Simulation summary

| Crystal | Space group | Functional | Result |
|---|---|---|---|
| Sr$_{2}$PCl | R-3m | r²SCAN+rVV10 | volume of the unit cell (hexagonal axes) 354.1 Å³; number of atoms in the cell 12; volume per atom 29.51 Å³ |
| Al$_{3}$CoTa$_{2}$ | R-3m | r²SCAN+rVV10 | unit cell volume (hexagonal axes) 259.9 Å³; number of formula units Z 3 |
| GeTaSe$_{4}$ | P2$_{1}$ | r²SCAN+rVV10 | unit cell volume 553.4 Å³; number of atoms in the cell 24 |
| ScZnInC2 | P-4m2 | TPSS | unit cell volume (5 atoms) 77.65 Å³ |
| Ga$_{2}$Pb$_{3}$O$_{6}$ | I4/mmm | HSE | conventional cell volume (22 atoms) 309.7 Å³ |
| Cu7Sn3 | C2/m | PET-OMat-S (machine-learned potential) | unit cell volume 305.8 Å³; number of atoms in the cell 20 |
| Al$_{8}$Sr$_{14}$Ge$_{3}$ | R-3 | r²SCAN | cell volume (hexagonal axes, 150 atoms) 4977 Å³; volume per atom 33.18 Å³ |
| NbSe2F | Amm2 | GGA-PBE | conventional cell volume 440.7 Å³; number of formula units Z 4; volume per atom 27.54 Å³ |
| Bi$_{2}$AuAgCa$_{2}$ | Pm | r²SCAN+rVV10 | unit cell volume 650.4 Å³; number of formula units Z 4 |
| Sc4Pd3Pt2 | C2/m | r²SCAN | conventional cell volume 311.9 Å³; number of formula units Z 2 |
| SnPt$_{2}$Si$_{2}$ | P6$_{3}$/mmc | r²SCAN | unit-cell volume 176.3 Å³; number of atoms in the cell 10 |
| Zr$_{11}$KN$_{12}$ | P-3m1 | r²SCAN | cell volume V 301.9 Å³; number of atoms in the cell 24 |
| rock-salt BaPo | - | GGA-PBEsol | unit cell volume (Z = 4) 355.3 Å³ |
| Mo$_{2}$La$_{4}$O$_{11}$ | P4$_{2}$/n | r²SCAN+U | cell volume (Z = 4) 960.2 Å³ |
| α-YSF | - | PET-OMat-S (machine-learned potential) | unit cell volume 98.40 Å³; number of atoms in the cell 6; volume per atom 16.40 Å³ |
| Sn$_{2}$Ti$_{6}$Hf$_{3}$C$_{6}$Sb$_{4}$ | P-31m | r²SCAN | volume of the conventional unit cell 359.1 Å³; number of atoms in the cell 21 |
| Sc$_{4}$As$_{3}$S | Cmmm | GGA-PBEsol | unit cell volume (Z = 2) 306.1 Å³ |
| NiAl | Pmmn | PET-MAD-S 1.6 (machine-learned potential) | conventional cell volume (Z = 2) 48.48 Å³ |
| MnGa2S4 | R3m | rev-vdW-DF2 | unit-cell volume (hexagonal axes) 425.6 Å³; number of atoms in the cell 21 |
| hcp Mo | - | revTPSS | conventional cell volume 31.66 Å³; number of atoms in the cell 2 |
| Cu$_{2}$Si$_{2}$O$_{5}$ | P2$_{1}$ | r²SCAN | unit cell volume (Z = 2) 275.8 Å³ |
| TlRbCl | Cmcm | r²SCAN+rVV10 | cell volume 814.1 Å³; number of formula units Z 8 |
| Ta$_{2}$C | Pbcn | r²SCAN | volume of the unit cell (12 atoms) 165.4 Å³; volume per atom 13.78 Å³ |
| PdAu6Al | I4/mmm | GGA-PBEsol | unit cell volume 261.5 Å³; number of atoms in the cell 16 |
| InCsBr$_{2}$ | R-3m | r²SCAN | volume of the conventional unit cell (hexagonal axes) 508.7 Å³; number of formula units Z 3 |
| rhombohedral Bi2MgSnO6 | R3 | HSEsol | conventional cell volume (hexagonal axes) 390.6 Å³; number of atoms in the cell 30 |
| AlCdSbTe | Cm | PET-MAD-S 1.6 (machine-learned potential) | cell volume V (8 atoms) 256.8 Å³; volume per atom 32.10 Å³ |
| HgBa$_{2}$S$_{3}$ | Pnma | PET-OMat-S (machine-learned potential) | cell volume V 706.4 Å³; number of atoms in the cell 24 |
| SnGe$_{2}$Se$_{6}$ | C2/c | GGA-PBEsol | unit-cell volume (36 atoms) 992.7 Å³ |
| Hg$_{2}$AsI | R-3m | PET-MAD-S 1.6 (machine-learned potential) | volume of the unit cell (hexagonal axes) 332.8 Å³; number of formula units Z 3 |
| AlTlCu$_{2}$Se$_{4}$ | Fmm2 | MACE-MPA-0 (machine-learned potential) | cell volume V (Z = 4) 778.9 Å³ |
| Y5CuIn4 | P4/mmm | PET-OMat-S (machine-learned potential) | unit cell volume (10 atoms) 255.1 Å³; volume per atom 25.51 Å³ |